DFT results

## Ni5Ti (P6_3/mmc)
r2SCAN+rVV10 results
volume of the unit cell: 272.1 Å³
number of formula units Z: 4

## β-NbO5P (Pnma)
DFT-r2SCAN results
cell volume V (28 atoms): 409.4 Å³

## ZnPt2Sc3 (P4/mmm)
DFT-PBEsol results
unit cell volume: 104.8 Å³
number of atoms in the cell: 6

## NiSc (Pm-3m)
r2SCAN+rVV10 results
unit cell volume: 30.82 Å³
number of formula units Z: 1

## CsCl-type ZnTi
DFT-PBEsol results
unit cell volume (2 atoms): 29.83 Å³

## Ag3RbSe2 (C2/m)
DFT-r2SCAN results
unit cell volume: 603.4 Å³
number of atoms in the cell: 24

## Ti3BaN4 (P4/nmm)
DFT-r2SCAN results
volume of the conventional unit cell (16 atoms): 208.6 Å³

## PtBa2As2 (C2/m)
DFT-r2SCAN results
volume of the unit cell (20 atoms): 580.3 Å³

## GeS2 (P4_2/nmc)
rVV10 results
unit cell volume (6 atoms): 136.4 Å³
volume per atom: 22.73 Å³

## chalcopyrite AlCuTe2
HSE06+D3 results
unit cell volume: 420.6 Å³
number of formula units Z: 4
volume per atom: 26.29 Å³

## Pd9SrSb2P3 (P-62m)
DFT-r2SCAN results
unit cell volume (Z = 1): 268.5 Å³

## Li2CuClBr2 (P3m1)
DFT (LDA) results
volume of the conventional unit cell: 105.1 Å³
number of formula units Z: 1
volume per atom: 17.52 Å³

## Ba2CaTaSe6 (C2/m)
DFT-HSE06 results
unit cell volume: 581.2 Å³
number of atoms in the cell: 20
volume per atom: 29.06 Å³

## ordered K0.5Rb0.5UO3 (Fm-3m)
SevenNet-l3i5 (machine-learned potential) results
conventional cell volume: 656.3 Å³
number of atoms in the cell: 40

## Ba2Pd2In (C2/c)
DFT-r2SCAN results
unit cell volume (20 atoms): 565.4 Å³

## rock-salt SnSe
DFT-PBEsol results
volume of the unit cell (Z = 4): 210.3 Å³

## CaPbTi2O6 (Pmm2)
MACE-MPA-0 (machine-learned potential) results
remark: doubtful: it relaxed to a cell whose proportions differ from the given one's by over 8%
conventional cell volume (10 atoms): 138.0 Å³

## orthorhombic TaBiO4
r2SCAN0 results
unit-cell volume (Z = 4): 327.1 Å³

## B5AlP5As (P3m1)
GFN1-xTB (tight binding) results
volume of the unit cell (12 atoms): 163.2 Å³

## Na2TiF6 (Fddd)
DFT-r2SCAN results
conventional cell volume: 906.5 Å³
number of formula units Z: 8

## Cu2ThSb2 (P-3m1)
OFR2 results
unit-cell volume: 114.8 Å³
number of atoms in the cell: 5
volume per atom: 22.97 Å³

## TiPbBa2O6 (Fm-3m)
DFT-PBEsol results
unit cell volume (Z = 4): 558.6 Å³
volume per atom: 13.96 Å³

## GdTe2 (P4/nmm)
MACE-MPA-0 (machine-learned potential) results
volume of the conventional unit cell (Z = 2): 177.1 Å³

## Li2Na2Cs4Te3Se (Fmm2)
DFT-PBEsol results
conventional cell volume: 1690 Å³
number of formula units Z: 4

## Sn2Sc6O (Fm-3m)
DFT (LDA) results
unit cell volume: 669.7 Å³
number of atoms in the cell: 36

## BGa3P3Sb (P3m1)
DFT-PBEsol results
volume of the conventional unit cell: 157.1 Å³
number of formula units Z: 1

## CuUSb (P6_3/mmc)
DFT-PBEsol results
remark: doubtful: this method may have relaxed the cell to another structure than the given one
unit cell volume: 115.0 Å³
number of atoms in the cell: 6

## Mg17Y2 (R-3m)
DFT-r2SCAN results
unit cell volume (hexagonal axes, 57 atoms): 1362 Å³
volume per atom: 23.89 Å³

## Ni2Pt (Immm)
DFT-PBEsol results
unit cell volume: 72.49 Å³
number of atoms in the cell: 6

## Ag3Au2 (R-3m)
DFT-PBEsol results
unit cell volume (hexagonal axes, 15 atoms): 251.5 Å³

## D019 Co3W (P6_3/mmc)
EAM (force field) results
unit cell volume (8 atoms): 97.13 Å³

## K3RbS2 (P-4m2)
DFT-PBEsol results
unit cell volume: 205.5 Å³
number of formula units Z: 1
volume per atom: 34.24 Å³